We ran r²SCAN+rVV10 on Ca₄P₂Te [No. 122] and found that its ΔE_hull is 0.0 meV atom⁻¹, its cohesive energy (E_coh) is 4.14 eV atom⁻¹, its volumetric mass density is 3.26 g/cm^3 and its formation enthalpy with spin-orbit coupling is -1.506 eV atom⁻¹.

We ran Boltzmann equation in the hybrid HSE06 on Ni(NO3)2 [Pa-3] (temperature: 300) (remark: without scattering by spins) and found that its average κL at 300 K (HSE06, BTE) is 1.99 W m⁻¹ K⁻¹, its smallest principal value of the HSE06 BTE lattice thermal conductivity tensor at 300 K is 1.99 W m⁻¹ K⁻¹ and its max-to-min anisotropy ratio of the phonon thermal conductivity at 300 K from HSE06 BTE calculations is 1.00.

We ran hybrid DFT (HSE06) on LiNiF₄ [No. 14] and found that its largest absolute integrated magnetization in any Ni atomic sphere is 0.90 μB.

When Sr2CaSi6 [P6/mmm] is calculated with DFT (r2SCAN), the worst-axis resistivity scaling figure of merit ρ0 × λ is 31.8 ×10⁻¹⁶ Ω m².

We ran r²SCAN+SOC on electrons in RbZn(HSeO3)2Br [P2/c] and found that its absolute Seebeck coefficient S(T = 900 K) at doping level N = 1e+18 cm⁻³ is -720 μV/K, its absolute Seebeck coefficient S(T = 900 K) at doping level N = 1e+19 cm⁻³ is -522 μV/K, its absolute Seebeck coefficient S(T = 900 K) at doping level N = 1e+20 cm⁻³ is -328 μV/K and its absolute Seebeck coefficient S(T = 900 K) at doping level N = 1e+21 cm⁻³ is -152 μV/K.

We ran DFT (r2SCAN) on Mg₂CuAg [No. 123] and found that its wavelength of the dip in R(λ) is 690 nm and its reflectivity at the bottom of the spectral dip is 70 %.

When CaMgRu₂Ge₂ [No. 99] is calculated with DFT (r2SCAN), the worst-axis resistivity scaling figure of merit ρ0 × λ is 128 ×10⁻¹⁶ Ω m².

When Zr₅MoRh₄ [No. 123] is calculated with DFT (r2SCAN), the bulk elastic modulus is 170 GPa.

When Zn₃BeS₄ [No. 121] is calculated with DFT (r2SCAN), the formation energy per atom is -1.03 eV atom⁻¹.

When Rh₂Ta₉S₆ [No. 189] is calculated with DFT (r2SCAN), the shear modulus G is 52.7 GPa, the Young's modulus E is 140 GPa, the Poisson's ratio is 0.33, the volumetric mass density is 10.7 g/cm^3, the bulk modulus under hydrostatic loading is 137 GPa and the universal anisotropy is 0.24.

We ran r²SCAN+rVV10 shifted to the HSE06 gap on Lu2Te5O13 [P-1] and found that its n (λ = 589 nm, E at 41° to c) is 2.13, its real part of the refractive index at 589 nm with the electric field 22° off the b axis is 2.16 and its principal refractive index at 589 nm (37° from a) is 2.20.

We ran DFT (r2SCAN) on CuNi₃O₆ [No. 65] and found that its visible light transmittance of a film 10 nm thick is 27 %, its Q_LSP (−ε′/ε″) at 633 nm is 0.00, its reflectivity at 633 nm is 51 %, its variation of reflectance R with polarisation at 633 nm is 12 points, its mean interband contribution to Im ε between 800 and 2500 nm is 15.8 and its mean absorption cross section per unit volume of a small sphere in water at wavelengths from 700 to 1350 nm is 4.2 μm² per μm³.

When interstitial Sn in α-SnS [Pnma] (in the growth that favours it most) is calculated with r²SCAN+rVV10 with HSE06 band edges, the defect formation energy ΔHD,q (q = +3, EF = EV) is 1.18 eV, the defect formation energy ΔHD,q (q = +2, EF = EV) is 1.33 eV, the defect formation energy ΔHD,q (q = +1, EF = EV) is 2.25 eV, the defect formation energy ΔHD,q (q = 0, EF = EV) is 2.81 eV, the defect formation energy ΔHD,q (q = -1, EF = EV) is 4.17 eV and the defect formation energy ΔHD,q (q = -2, EF = EV) is 5.08 eV.

When Cu₂B₂STe₂Se [No. 5] is calculated with DFT (r2SCAN), the average distance d_avg from Se to the 2 nearest atoms is 2.115 Å and the average distance d_avg from Te to the 2 nearest atoms is 2.282 Å.

We ran DFT (r2SCAN) on A15 Nb3Os [Pm-3n] and found that its CIELAB lightness is 84, its CIELAB a* is -2, its yellowness (b*) is 1 and its CIELAB chroma C* is 2.

When B3 beryllium sulphide is calculated with PBEsol, with HSE06's band energies, the acoustic phonon contribution to electron resistivity (to the nearest 5%) is 20 %, the momentum relaxation time τm of electrons is 120 fs, the mobility of electrons along the most favourable axis, calculated with full matrix elements is 590 cm²/Vs, the abs(S) at ne = 10¹⁸ cm⁻³ (same model) is 420 μV/K, the conduction-band density-of-states mass from the HSE06 band structure is 0.82 mₑ and the relative contribution of acoustic modes to the resistivity of holes, to the nearest 5% is 25 %.